Crystal; Space group; Method; Result
GaInBaF6; P3m1; r2SCAN; "hole Frohlich coupling 9.12; mean longitudinal polar phonon 34 meV"
Ge4SeS3; P-1; r²SCAN+rVV10 and r²SCAN; "hole Frohlich coupling 0.773; hole polaron binding 26 meV; hole polaron mass 1.2 m_e; mean longitudinal polar phonon 33 meV"